Computed values

Formula  Space group  Case  Functional  Remark  Highest optical phonon frequency at Γ [cm-1]  lab value
Mg2AuAs  Fm-3m  -  vdW-DF  without LO-TO splitting  220  -
SrCa2F6  P-31m  biaxial ε_∥ = -0.8%, (0001) plane  r2SCAN  without LO-TO splitting  397  -
GdPdBi  F-43m  -  r2SCAN+rVV10  without LO-TO splitting  138  -
iridium diselenide  Pnma  -  r2SCAN  without LO-TO splitting  283  -
Ca2Zr7O16  P-1  -  r2SCAN  without LO-TO splitting  752  -
RbBrF2  R-3m  (0001) in-plane biaxial strain of -2.25%, no out-of-plane cell relaxation  vdW-DF3-opt1  without LO-TO splitting  461  -
Sn6SiC  P3m1  +1.5% biaxial strain in the (0001) plane  PET-OMat-S (machine-learned potential)  without LO-TO splitting  494  -
Ti2V3Fe  R-3m  -  SevenNet-0 (machine-learned potential)  without LO-TO splitting  293  -
VSe2  Pbca  on the lattice of HfSe2  MACE-MPA-0 (machine-learned potential)  without LO-TO splitting  202  -
HgSnSe  R3m  -  r2SCAN+rVV10  has imaginary modes; without LO-TO splitting  233  -
YCuOTe  P4/nmm  pressure: 5 GPa  r2SCAN  without LO-TO splitting  514  -
trigonal selenium  P3121  +3% uniaxial deformation along [0001]  r2SCAN+D3(BJ)  without LO-TO splitting  227  unstrained Se (trigonal, P3121): highest zone-centre phonon 237 cm⁻¹ (A1 Raman)
MgHg2Be2S5  Imm2  -  r2SCAN  without LO-TO splitting  563  -
TbNiIn2  Cmcm  -  r2SCAN  without LO-TO splitting  195  -
Lu2Zr2O7  C2/m  -  r2SCAN  without LO-TO splitting  855  -
AuCr3O8  C2/m  -  r2SCAN+U  without LO-TO splitting  973  -